Calculated properties

* Ni2In-type Rb2S in P63/mmc: PBE+D3 volume of the conventional unit cell 199.8 Å³, number of formula units Z 2
* Sc<sub>5</sub>PtCu<sub>4</sub> in P4/mmm: r²SCAN volume of the conventional unit cell (10 atoms) 171.2 Å³
* KMoCl<sub>4</sub> in P-1: r2SCAN+rVV10 volume of the conventional unit cell (12 atoms) 292.2 Å³, volume per atom 24.35 Å³
* r-BN: LDA volume of the conventional unit cell (hexagonal axes, 6 atoms) 51.08 Å³, volume per atom 8.513 Å³
* Sn4SeTe3 in R-3m: GGA-PBE volume of the conventional unit cell (hexagonal axes) 757.2 Å³, number of formula units Z 3
* Ti5Al8 in C2/m: r²SCAN volume of the conventional unit cell 418.1 Å³, number of formula units Z 2
* Co4NiAl3 in R3m: r²SCAN (remark: doubtful) volume of the conventional unit cell (hexagonal axes, 24 atoms) 289.7 Å³, volume per atom 12.07 Å³
* CoAg<sub>2</sub>Ni<sub>6</sub>Cu<sub>6</sub> in Fmm2: r²SCAN volume of the conventional unit cell (60 atoms) 712.0 Å³
* Tl<sub>2</sub>PbIn<sub>2</sub>I<sub>6</sub> in C2/m: r2SCAN+rVV10 volume of the conventional unit cell (22 atoms) 936.3 Å³
* InBNAs in R3m: PET-OMat-S (machine-learned potential) volume of the conventional unit cell (hexagonal axes) 183.1 Å³, number of atoms in the cell 12
* BaLuTe2Cl in P4/mmm: GGA-PBEsol volume of the conventional unit cell (Z = 1) 169.6 Å³
* Sc4P3Se in Pm-3m: HSEsol volume of the conventional unit cell (Z = 1) 147.8 Å³
* Co4Ni2AlIn5 in I4/mmm: BEEF-vdW volume of the conventional unit cell 360.3 Å³, number of formula units Z 2, volume per atom 15.01 Å³
* In<sub>2</sub>Al<sub>5</sub>Sb<sub>4</sub>As<sub>3</sub> in R3m: LC-ωPBE+SOC volume of the conventional unit cell (hexagonal axes) 1126 Å³, number of formula units Z 3
* CuAu-ordered CuAlSe2 in P-4m2: PET-MAD-S 1.6+D3(BJ) (machine-learned potential) volume of the conventional unit cell 84.70 Å³, number of formula units Z 1
* TiFeCoSi in F-43m: GGA-PBEsol volume of the conventional unit cell (16 atoms) 180.7 Å³
* Y4Hf4N9 in Immm: r²SCAN volume of the conventional unit cell 472.6 Å³, number of formula units Z 2
* CaPrSi<sub>3</sub> in Cmcm: r²SCAN volume of the conventional unit cell (20 atoms) 437.8 Å³
* Ti<sub>3</sub>MoSi<sub>3</sub>Ge in Pmm2: r2SCAN+rVV10 volume of the conventional unit cell 117.5 Å³, number of formula units Z 1, volume per atom 14.69 Å³
* TiAu<sub>2</sub> in I4/mmm: SCAN+rVV10 volume of the conventional unit cell 97.83 Å³, number of atoms in the cell 6
* BaMg<sub>3</sub>GeBiI in P-3m1: r2SCAN+rVV10 volume of the conventional unit cell (14 atoms) 441.6 Å³, volume per atom 31.54 Å³
* TaTi2N3 in R32: r2SCAN+SOC volume of the conventional unit cell (hexagonal axes) 181.1 Å³, number of atoms in the cell 18
* YIn<sub>3</sub>C<sub>3</sub> in P6<sub>3</sub>/mmc: GGA-PBEsol volume of the conventional unit cell 223.9 Å³, number of atoms in the cell 14
* Y<sub>2</sub>Mn<sub>2</sub>ReNiSi<sub>4</sub> in I-4: GGA-PBEsol (remark: doubtful) volume of the conventional unit cell (Z = 4) 618.2 Å³
* YAg<sub>4</sub>Si<sub>2</sub> in Cmmm: r²SCAN volume of the conventional unit cell (Z = 2) 253.1 Å³
* Ca<sub>2</sub>Rh<sub>3</sub>Mg in R-3m: rVV10 volume of the conventional unit cell (hexagonal axes, Z = 3) 345.4 Å³
* Mg<sub>2</sub>LaTaSe<sub>6</sub> in R-3: PET-OMat-S (machine-learned potential) volume of the conventional unit cell (hexagonal axes, Z = 3) 792.2 Å³
* MgMnTe2 in P3m1: PET-OMat-S (machine-learned potential) volume of the conventional unit cell (12 atoms) 400.7 Å³
* Ca<sub>3</sub>CdHg<sub>2</sub> in P-3m1: LDA volume of the conventional unit cell 149.0 Å³, number of atoms in the cell 6
* Pb<sub>2</sub>NbO<sub>2</sub>(SeO<sub>3</sub>)<sub>2</sub>Cl in P2<sub>1</sub>: B3LYP (remark: it relaxed far from the starting structure) volume of the conventional unit cell 507.9 Å³, number of atoms in the cell 28
* In<sub>2</sub>STe<sub>2</sub> in Imm2: BLYP volume of the conventional unit cell 385.6 Å³, number of formula units Z 2
* Rb<sub>5</sub>BrI<sub>4</sub> in I4/mmm: PBEsol+D3(BJ) volume of the conventional unit cell 875.4 Å³, number of atoms in the cell 20, volume per atom 43.77 Å³